Calculated properties

At the HSE06 + SOC level, mobile holes (h⁺) in Zn(NH3)2Se4 [P2_1] shows a Seebeck coefficient at 300 K (doping 1e+18 per cm³) of 605 μV/K, a Seebeck coefficient at 300 K (doping 1e+19 per cm³) of 408 μV/K, a Seebeck coefficient at 300 K (doping 1e+20 per cm³) of 223 μV/K and a Seebeck coefficient at 300 K (doping 1e+21 per cm³) of 80 μV/K.
According to hybrid DFT (HSE06), C8H9F8N4NiSb [P4/nmm] has a calculated least direct gap of 3.66 eV and a calculated band gap with spin-orbit coupling of 3.66 eV.
At the DFT (r2SCAN) level, MnV2Se4 [C2/m] shows a magnetic moment of 0.00 μB/atom.
According to r²SCAN+rVV10 with HSE06 band edges, the V_Si defect in Cu2CdSiTe2Se2 [Fmm2] has a unpaired electrons (charge -1) of 1 and a unpaired electrons (charge -2) of 0.00.
According to DFT (LDA), Ge2SnS3 [P-3m1] has an elastic constant C44 of 72.17 GPa, a Poisson's ratio (Hill average) of 0.227, a longitudinal speed of sound in a polycrystal of 5.263 km/s, a transverse speed of sound in a polycrystal of 3.129 km/s and an elastic Debye temperature of 377.0 K.
At the r²SCAN+rVV10 level, K4NaCl5 [R-3m] shows an energy above hull of 12 meV/atom, a cohesive energy of 3.39 eV/atom and a density of 2.08 g/cm³.
At the r²SCAN+U level, MnIn2GaO6 [P1] shows a mean spins with what they induce (Mn) of 4 μB.
At the RS-DDH level, SrPbSe2 [R-3m] (in the BaPbSe2 lattice) shows a calculated smallest direct gap of 2.120 eV.
At the optB86b-vdW level, BaLa2In2Se7 [Pbam] shows a lattice constant a of 12.119 Å, a lattice constant b of 12.923 Å and a lattice constant c of 4.206 Å.
At the DFT (LDA) level, CaCuOS [P6_3mc] shows a density of states within about 0.2 eV of the Fermi level of 0.730 states/eV per atom.
At the r²SCAN+rVV10 level, R-3m RbNdS2(10-11) on Fd-3m Si(100), fit 2 shows a work of separation of 1.09 J/m², a shortest distance across of 2.15 Å and an interface dipole of -1.96 eV.
According to r²SCAN + SOC, Ti2Co2In [Immm] has an orbital moments (spins along c, Ti) of -0.001 μB, an orbital moments (spins along c, Co) of 0.052 μB and an orbital moments (spins along a, Co) of 0.040 μB.
At the DFT (r2SCAN) level, Sc4Ni3Ga [R-3m] shows an elastic constant (C11) of 176 GPa, an elastic constant (C12) of 80.7 GPa, an elastic constant (C13) of 69.2 GPa, an elastic constant (C33) of 187 GPa, an elastic constant (C44) of 47.0 GPa and an elastic constant (C14) of -3.0 GPa.
According to DFT-PBEsol, Lu2ScZrP4 [P2/m] has a bulk modulus of 111 GPa.
At the DFT (r2SCAN) level, Engel's salt (KMgH9C2O10) shows an energy above hull of 1 meV/atom, a cohesive energy of 4.37 eV/atom and a density of 2.04 g/cm³.
According to DFT (r2SCAN), Sr5Ga [P4/mmm] has a plasma frequency of 1.96 eV, a rms Fermi velocity of 4.92 ×10⁵ m/s, a resistivity times mean free path of 73.1 ×10⁻¹⁶ Ω m², a lowest plasma frequency of 0.08 eV, a highest plasma frequency of 2.40 eV and a resistivity times mean free path along best axis of 48.8 ×10⁻¹⁶ Ω m².
According to DFT (r2SCAN), the Y/InP(100) metal-semiconductor junction has an interface energy of -4.04 J/m².
According to r²SCAN+rVV10, Rb2BeSe2 [Ibam] has a distance to the next valence band of 0.20 eV.
At the r²SCAN+rVV10 level, Rb2NaBr3 [C2/c] shows a volume of 35.3 Å³/atom.
According to HSE06 + SOC, holes in Al4Sb3As [P-43m] has a highest power factor over relaxation time (with a coefficient of at least 100 microvolt per K, 600 K) of 18 ×10¹⁰ W/(m K² s) and a highest power factor over relaxation time (with a coefficient of at least 100 microvolt per K, 900 K) of 39 ×10¹⁰ W/(m K² s).
At the Stillinger-Weber (force field) level, Hg3SSeTe [P3m1] shows a lowest optical phonon at the zone centre (negative if imaginary) of 35.55 cm⁻¹.
At the r²SCAN with hybrid band edges level, La0.8Ti0.2O1.37N0.15 on a 4H-SiC substrate (remark: a learned potential made the glass) shows a hole barrier of 1.188 eV.
According to DFT (r2SCAN), Rb3ScO3 [C2/m] (remark: has imaginary modes; without LO-TO splitting) has a highest zone-center phonon of 637 cm-1.
According to r²SCAN+rVV10, the (100) surface plane of C14H16Ag2F6N6O8S2 [C2/m] (2 H termination above 2 C and ON2) has an empty surface states below conduction bottom of 0.40 eV and a tensile surface stress averaged over directions of 0.1 N/m.
At the r²SCAN+U level, W4Si3O16 [P-4] shows a bulk modulus of 55 GPa.
At the B3PW91 level, Cs2SiF6 [Fm-3m] shows a calculated band gap of 9.61 eV.
At the DFT (r2SCAN) level, the (100) surface plane of BaZnO2 [Cmcm] (BaZnO2 termination above BaZnO2, from the bulk band edges) shows a surface electron affinity of 1.41 eV.
Experiment gives Cu2CdSnSe4 (I-42m) a = 5.834 Å (tetragonal) and a density of 5.76 g/cm³ (tetragonal, experimental). According to DFT (r2SCAN), stannite-type Cu2CdSnSe4 has a lattice constant a of 5.852 Å, a lattice constant c of 11.47 Å, a density of 5.699 g/cm³, a mean distance to the nearest neighbour of 2.471 Å, a shortest distance from Cd to its first shell of neighbours of 2.661 Å and a longest distance from Cd to its first shell of neighbours of 2.661 Å.
At the hybrid DFT (HSE06) level, Na2Zn2W2O9 [P-3c1] shows a magnetic moment of 0.00 μB/atom.
At the DFT (r2SCAN) level, InGa6P5As2 [R3m] (uniaxial strain ∥ [11-20]: -0.75%) (remark: without LO-TO splitting) shows a highest zone-center phonon of 383 cm-1.
According to DFT (r2SCAN), Ba2Am(BO3)2 [C2/m] has a states at the Fermi level of 0.081 per eV per atom.
According to r²SCAN + SOC, half-Heusler TiPdSn [F-43m] (remark: The undoped crystal's own electrons and holes change the coefficient by 10 μV/K or more up to 10¹⁹ per cm³ at 600 K and up to 10²⁰ at 900 K, and the second set's often at heavier doping and lower temperature too. Those values, of which some even have their sign reversed, hang on the gap, and on giving electrons and holes the same relaxation time. HSE06 gives these bands a gap of 0.71 eV) has a undoped Seebeck coefficient (300 K) of -168 μV/K, a undoped Seebeck coefficient (600 K) of -66 μV/K and a undoped Seebeck coefficient (900 K) of -19 μV/K.